Calculated properties

formula; space group; functional; result
Ag₃OsBr₈; C222; r2SCAN+rVV10; "hull distance 22 meV/atom; cohesive energy 2.80 eV atom⁻¹; DOS at the Fermi level 0.35 per eV per atom; bare Sommerfeld coefficient 9.8 mJ/(mol K²); volumetric mass density 5.76 g cm⁻³; formation energy with SOC -0.306 eV atom⁻¹"
MnCo₅; C2/m; r2SCAN meta-GGA; "hull distance 2 meV/atom; cohesive energy 4.55 eV atom⁻¹; DOS at the Fermi level 0.79 per eV per atom; bare Sommerfeld coefficient 11.22 mJ/(mol K²); volumetric mass density 8.51 g cm⁻³"
LaY₂MgCo; P4/mmm; r2SCAN meta-GGA; "hull distance 114 meV/atom; cohesive energy 3.71 eV atom⁻¹; DOS at the Fermi level 1.30 per eV per atom; bare Sommerfeld coefficient 15.30 mJ/(mol K²); volumetric mass density 4.50 g cm⁻³"
Ba3Pd6In5; Immm; r2SCAN meta-GGA; "hull distance 49 meV/atom; cohesive energy 3.70 eV atom⁻¹; DOS at the Fermi level 0.48 per eV per atom; bare Sommerfeld coefficient 15.8 mJ/(mol K²); volumetric mass density 8.03 g cm⁻³"